r²SCAN+rVV10 predicts that Ba6P3O (No. 36) has a rms displacement along one axis at 298 K (Ba) of 0.132 Å, a rms displacement along one axis at 298 K (P) of 0.134 Å and a rms displacement along one axis at 298 K (O) of 0.142 Å.